DFT results

ordered Mg0.8Cd0.2O in C2/m
functional: HSE06
theoretical bandgap energy: 4.4 eV

RbCs2AsF6 in Fm-3m, +1.6% uniaxial deformation along [110], cell otherwise fixed
functional: r²SCAN
theoretical bandgap energy: 4.9 eV

TlLiHPO3 in C2
functional: HSE06
theoretical bandgap energy: 5.1 eV

ScTaO4 in C2/c, -3.6% biaxial strain in the (001) plane
functional: LDA
theoretical bandgap energy: 3.6 eV

YBiMg2O6 (yttrium bismuth magnesium oxide) in R3
functional: HSE06
theoretical bandgap energy: 3.4 eV

InI in Fm-3m
functional: r²SCAN
theoretical bandgap energy: 1.5 eV

rubidium zinc bromide in P21/c
functional: HSE06
theoretical bandgap energy: 5.1 eV

intermetallic V5Mn2Zn3 in P4/mmm, treated as non-magnetic
functional: r²SCAN
theoretical bandgap energy: 0.0 eV

CaYAgSe3 (calcium yttrium silver selenide) in Cmcm, fixed SrYAgSe3 cell
functional: GGA-PBEsol
theoretical bandgap energy: 1.3 eV

Ru7Co in Fm-3m
functional: HSE06
theoretical bandgap energy: 0.0 eV

LiK3P2O7 in C2221
functional: GW (G₀W₀@r2SCAN)
theoretical bandgap energy: 8.7 eV

FrCeS2 in P63/mmc
functional: HSE06
theoretical bandgap energy: 2.9 eV

ZrNi4Sb (zirconium nickel antimonide) in F-43m, +1.2% biaxial strain parallel to (001)
functional: HSE03
theoretical bandgap energy: 0.0 eV

YSe3 (yttrium selenide) in Cmcm
functional: HSE06
theoretical bandgap energy: 0.0 eV

Zn4FeSe5 (zinc iron selenide) in Cm
functional: HSE06
theoretical bandgap energy: 2.6 eV

BaPdSnSi2 (barium palladium tin silicide) in I4mm, sheared by +3% between the [001] and [110] axes
functional: WC
theoretical bandgap energy: 0.0 eV

Al3As2Sb(10-10) slab in P63mc, 7.1 Å slab
functional: r²SCAN
theoretical bandgap energy: 1.2 eV

Fe9Co2Pt in P4/mmm
functional: GGA-PBEsol
theoretical bandgap energy: 0.0 eV

ordered K0.8Na0.2Cl in R-3m
functional: HSE06
theoretical bandgap energy: 6.5 eV

MnCdSSe in Pmm2, treated as non-magnetic
functional: LDA
theoretical bandgap energy: 0.0 eV

lithium strontium orthophosphate in P61
functional: HSE06
theoretical bandgap energy: 7.1 eV

Cu5S4 (copper sulfide) in P3m1
functional: r²SCAN
theoretical bandgap energy: 0.0 eV

Sn3Cu3Ba6SbSe16 in R3c
functional: HSE06
theoretical bandgap energy: 1.6 eV

ordered SnSe0.5S1.5 in Cm
functional: HSE06
theoretical bandgap energy: 1.8 eV

NiSc2NpO8 in C2/m
functional: r2SCAN+U
theoretical bandgap energy: 0.6 eV

Ti3Ag in Pm-3n, -2% biaxial strain in the (001) plane
functional: HISS
theoretical bandgap energy: 0.0 eV

intermetallic Ba2CuZn in R3m, pressure: 4.5 GPa
functional: GGA-PBEsol
theoretical bandgap energy: 0.0 eV

hafnium(IV) oxide in Pbca
functional: SCAN+rVV10
theoretical bandgap energy: 4.8 eV
experimental value: HfO2 (monoclinic, P21/c): band gap = 6.0 eV (approximate)

hübnerite (manganese tungsten oxide)
functional: PBE+D3
remark: D3 may have made this false
theoretical bandgap energy: 1.2 eV

Zn3Fe2Al4O12 (zinc iron aluminum oxide) in C2/m
functional: HSE06
theoretical bandgap energy: 3.5 eV

intermetallic Mg14Rh6IrCu21 in R-3
functional: r²SCAN
theoretical bandgap energy: 0.0 eV

Mn2HfTaO8 (manganese hafnium tantalum oxide) in Cmmm
functional: HSE06
theoretical bandgap energy: 0.0 eV